r²SCAN+U gives PbCoF₄ in I4₁/a, No. 88 a volume of 14.9 Å³/atom. r²SCAN+rVV10 gives chalcopyrite LiInSe2 in I-42d an isochoric specific heat at 298 K of 0.328 J/(g K). DFT (r2SCAN) gives AlTaO4 in P21/c (at 600 K) a lattice thermal conductivity of 4.5 W/(m K), an isotopically pure lattice thermal conductivity of 4.5 W/(m K), a lattice thermal conductivity in 100 nm grains of 3.9 W/(m K), a lattice thermal diffusivity of 1.2 mm²/s, an isochoric heat capacity of 3.63 MJ/(m³ K) and a heat capacity weighted anharmonic linewidth percent of frequency of 6.0. DFT (PBEsol) predicts that InGaZnO4 in R3m has a lowest optical phonon at the zone centre (negative if imaginary) of 86.72 cm⁻¹. DFT (r2SCAN) gives Ce₅Ir₄ in Pnma, No. 62 a resistivity times mean free path along worst axis of 37.8 ×10⁻¹⁶ Ω m² and a spin polarisation of current of -33 %. DFT (r2SCAN) predicts that Ca₂MgAsP in Cmc2₁, No. 36 has an electron density of states mass of 0.57 m_e, an effective density of conduction states at 300 K of 1.1e+19 per cm³, a distance to the next conduction band of 0.86 eV, a hole mass of 1.3 m_e, a hole density of states mass of 1.6 m_e and an effective density of valence states at 300 K of 5e+19 per cm³. DFT (r2SCAN) predicts that MnPa₄O₁₀ in I4/m, No. 87 has a states at Fermi level with spin-orbit coupling of 0.57 per eV per atom. hybrid DFT (HSE06) predicts that PdTeO₃ in P2₁/m, No. 11 (-0.5% biaxial strain in the (001) plane) has a calculated smallest direct gap of 2.409 eV. DFT (r2SCAN) predicts that Ta₃W in Immm, No. 71 has a plasma frequency of 6.75 eV, a rms Fermi velocity of 5.96 ×10⁵ m/s, a resistivity times mean free path of 6.79 ×10⁻¹⁶ Ω m², a lowest plasma frequency of 5.45 eV, a highest plasma frequency of 7.86 eV and a resistivity times mean free path along best axis of 4.89 ×10⁻¹⁶ Ω m². MACE-MPA-0 (machine-learned potential) predicts that Fe₅Co₆In in Immm, No. 71 has a bulk modulus of 193 GPa. DFT (r2SCAN) predicts that SrY₂Mg₃ in P4/mmm, No. 123 has a mean Bader basin volume (Sr) of 24.8 Å³, a mean Bader basin volume (Y) of 24.8 Å³ and a mean Bader basin volume (Mg) of 36.2 Å³. DFT (r2SCAN) predicts that a neutral Zn vacancy in CuZnTi(PO4)3 in R3c (Zn-rich) has a unrelaxed formation energy of 7.00 eV and a change of net moment of 2 μB. DFT (PBEsol) gives Hf2WAl3 in R-3m (-1.5% uniaxial strain along [0001]) a density of states within about 0.2 eV of the Fermi level of 0.651 states/eV per atom, an energy relative to the unstrained cell of 2.781 meV/atom and a uniaxial stress, positive in tension of -3.577 GPa. DFT (r2SCAN) gives CuCo₄GaSe₈ in F4̄3m, No. 216 (at 600 K) a median free path (heat carriers) of 52 nm, a median speed (heat carriers) of 2.6 km/s and a median lifetime (heat carriers) of 17 ps. HSE06 + SOC predicts that IrBiP in P2₁/c, No. 14 has a undoped conductivity over relaxation time (best conducting, 300 K) of 0.0010 ×10¹⁸ per Ω m s, a undoped conductivity over relaxation time (best conducting, 600 K) of 0.18 ×10¹⁸ per Ω m s, a undoped conductivity over relaxation time (best conducting, 900 K) of 1.2 ×10¹⁸ per Ω m s, a undoped conductivity over relaxation time (second, 300 K) of 0.00067 ×10¹⁸ per Ω m s, a undoped conductivity over relaxation time (second, 600 K) of 0.14 ×10¹⁸ per Ω m s and a undoped conductivity over relaxation time (second, 900 K) of 1.0 ×10¹⁸ per Ω m s. DFT (r2SCAN) gives La₂BiNF in I4̄m2, No. 119 a states at Fermi level with spin-orbit coupling of 0.19 per eV per atom. r²SCAN+rVV10 gives AgPtTe₄ in P2/m, No. 10 a mean Bader basin volume (Ag) of 20.1 Å³, a mean Bader basin volume (Pt) of 20.9 Å³ and a mean Bader basin volume (Te) of 28.6 Å³. r²SCAN with HSE06 band edges predicts that F on S's site in FeAsS in P21/c has an emission width at 300 K (electron capture at charge +1) of 0.25 eV. DFT (r2SCAN) predicts that Ti2RhIrAs2 in Pm has an energy above hull of 0.0 meV/atom, a cohesive energy of 5.60 eV/atom, a density of 8.84 g/cm³ and a formation energy with spin-orbit coupling of -0.984 eV/atom. DFT (r2SCAN) predicts that potassium tetrafluoroscandate in C2/m, No. 12 has a hole mass (along b) of 9.8 m_e and a hole mass (at 5° from a) of 16 m_e. DD-RSH-CAM predicts that Li substituting for Mg (Li_Mg) in alpha-magnesium bismuthide in P3̄m1, No. 164 (site 1a at 0 0 0) has a transition level above valence band (0/-1) of 0.00 eV and a transition level below conduction band (0/-1) of 0.18 eV. mBEEF gives ordered Ba₀.₅Sr₀.₅PdP in P3̄m1, No. 164 (remark: doubtful: it includes the strain energy of another functional's geometry) a formation energy of -1.06 eV/atom. DFT (r2SCAN) gives SrZn₆Ga₂ in P4/mmm, No. 123 an absorption of a small sphere in water (400 to 700 nm) of 8.9 μm²/μm³ and an absorption of a small sphere in water (700 to 1350 nm) of 4.4 μm²/μm³. r²SCAN and r²SCAN+rVV10 predicts that AgP₃Se₆ in C2, No. 5 (remark: signs depend on the cell's orientation) has an ions' part of the Pockels coefficient (r22) of -18.1 pm/V, an ions' part of the Pockels coefficient (r41) of -17.8 pm/V, an ions' part of the Pockels coefficient (r61) of -9.49 pm/V, an ions' part of the Pockels coefficient (r52) of -1.48 pm/V, an ions' part of the Pockels coefficient (r43) of 0.89 pm/V and an ions' part of the Pockels coefficient (r32) of -0.22 pm/V. MN15 predicts that InGaBP₃ in P3m1, No. 156 (+1% biaxial strain in the (0001) plane) has a calculated smallest direct gap of 2.453 eV. r²SCAN+rVV10 gives Ga₂AlSbTe₆ in C2/m, No. 12 a calculated least direct gap of 0.10 eV. r²SCAN with HSE06 band edges gives a crystalline Ta₃WN₄ gate on ZrO₂, with 7 O/nm² at the interface (remark: a learned potential made the glass; doubtful) a hole barrier of 2.905 eV. rVV10 gives copper iron selenide in P4̄m2, No. 115 (on the lattice of MnFeSe2) a magnetic moment of 0.69 μB/atom. DFT (r2SCAN) gives LaMgRh in Pnma, No. 62 an absorption of a small sphere in water (400 to 700 nm) of 15 μm²/μm³ and an absorption of a small sphere in water (700 to 1350 nm) of 5.5 μm²/μm³. DFT (r2SCAN) predicts that Sr₂PtInO₆ in P2₁/c, No. 14 has a shear modulus of 57.6 GPa, a Young's modulus of 154 GPa, a Poisson ratio of 0.34, a density of 7.33 g/cm³, a hydrostatic bulk modulus of 155 GPa and a universal anisotropy index of 0.19. r²SCAN+rVV10 predicts that CsPbAsBr6 in P312 has a distance to the next valence band of 0.07 eV. DFT (r2SCAN) predicts that InAl3P4 in I-42m has a formation energy of -0.65 eV/atom.